{"formula": "BaCu2F8", "sg": "C2", "case": "(20-1) surface plane, top layer F, then F and Cu, from the bulk band edges", "xc": "HSE06", "valence band maximum below the vacuum level [eV]": 10.42}
{"formula": "Cs2SrV4O12", "sg": "P4/mmm", "xc": "r²SCAN", "electron Fröhlich coupling constant": 6.01, "Fröhlich electron-phonon coupling parameter for holes": 6.65, "average LO phonon energy [meV]": 42}